Within r2SCAN meta-GGA, the Mössbauer hyperfine parameters of 99Ru in tetragonal Ru5V2SiB2 [P4/mbm] is found to have a mean isomer shift against Ru metal of -0.18 mm/s.